Calculated properties

[DFT-HSE06] alpha-quartz O2Si (P3221, #154), B_Si–F_O center (remark: B_Si–F_O(-2) has rearranged away from the named sites; shallow levels aren't counted): q_min (most negative stable charge) = -2 e
[DFT-HSE06] OZn, Cu_Zn–Zn_i center (remark: shallow levels aren't counted): q_min (most negative stable charge) = 1 e
[DFT-HSE06] 2H-WS2 (P63/mmc), N on S's site next to O on S's site (remark: shallow levels aren't counted): q_min (most negative stable charge) = -1 e
[DFT-HSE06] ferroelectric orthorhombic HfO2, Ti_Hf–Y_Hf center (remark: shallow levels aren't counted): q_min (most negative stable charge) = -3 e
[DFT-HSE06] baddeleyite (O2Zr), Cl_O–O_i center (remark: shallow levels aren't counted): q_min (most negative stable charge) = -2 e
[DFT-HSE06] tetragonal rutile O2Sn, Ga_Sn–Zn_Sn center (remark: shallow levels aren't counted): q_min (most negative stable charge) = -3 e